DFT results

CuCd₂GaTe₄ [No. 31] by r2SCAN+rVV10 => net moment 0.00 μB per atom
K₂MnGeCl₆ [No. 2] by r2SCAN+U+rVV10 => volume 25.7 Å³ per atom
Ca₃PdSb₃ [No. 12] by HSE06 => calculated band gap 0.00 eV
Zr4AgZn [P4/mmm], (110) surface, 4.6 Å film by r2SCAN => mean distance to the nearest neighbour 2.847 Å, distance between the film's outermost nuclei 3.081 Å, shortest distance between two atoms 2.845 Å
kesterite Cu₂MgSnSe₄, small hole polaron by r2SCAN (remark: no self-trapped carrier was found) => trapping energy 0.00 eV
Cu₄SnP₁₀ [No. 160] by r2SCAN => mean on site force constant (Cu) 113 N/m, mean on site force constant (Sn) 76 N/m, mean on site force constant (P) 230 N/m
Dy2O3 [Ia-3], Cr on Dy's site, site 8a at 0 0 0 by HSE06 => zero phonon line (electron capture at charge +1) 4.15 eV, relaxation energy (electron capture at charge +1) 1.13 eV, mean phonon energy (electron capture at charge +1) 68 meV, lower bound on the Huang Rhys factor (electron capture at charge +1) 16.7, classical barrier to nonradiative capture (electron capture at charge +1) 2.01 eV, emission peak if radiative (electron capture at charge +1) 3.02 eV
InSbSe₃, neutral V_Sb defect in a sheet, 35 atoms per supercell by HSE06 (remark: doubtful) => work function 5.87 eV
Ba₃BiSc₂O₉ [No. 164] by r2SCAN => calculated whole band gap of the insulating spin 3.12 eV
Fe [No. 166] by r2SCAN => states at the Fermi level 0.92 per eV per atom
Mg₂AsPO₇ [No. 8] by r2SCAN (remark: has imaginary modes; without LO-TO splitting) => top optical phonon 1094 cm⁻¹
LaAg2Sn2 [C2/m] by r2SCAN => plasma frequency 3.65 eV, rms Fermi velocity 6.46 ×10⁵ m/s, resistivity times mean free path 25.2 ×10⁻¹⁶ Ω m², lowest plasma frequency 2.89 eV, highest plasma frequency 4.09 eV, resistivity times mean free path along best axis 20.4 ×10⁻¹⁶ Ω m²
ZnSnSbAs [I212121], at 300 K by r2SCAN+rVV10 => lattice thermal conductivity (a) 12 W/(m K), lattice thermal conductivity (b) 12 W/(m K), lattice thermal conductivity (c) 11 W/(m K)
Zr₂ZnIn₃ [No. 65] by r2SCAN => interband ε2 (0.5 eV) 30, interband ε2 (0.75 eV) 22, interband ε2 (1 eV) 22, interband ε2 (1.25 eV) 23, interband ε2 (1.5 eV) 23, interband ε2 (2 eV) 20
LuTi₂TaO₈ [No. 119] by PET-OMat-S+D3(BJ) (machine-learned potential) => lowest optical phonon at the zone centre (negative if imaginary) 103.2 cm⁻¹, mean lattice thermal conductivity at 300 K 2.794 W/(m K), lattice thermal conductivity across the c axis at 300 K 2.508 W/(m K), lattice thermal conductivity along the c axis at 300 K 3.368 W/(m K), mean lattice thermal conductivity at 300 K with a single isotope of each element 2.796 W/(m K)
NbCrN [No. 129], under uniaxial strain of -1% in the [001] direction by MACE-MPA-0 (machine-learned potential) => lowest optical phonon at the zone centre (negative if imaginary) 115.5 cm⁻¹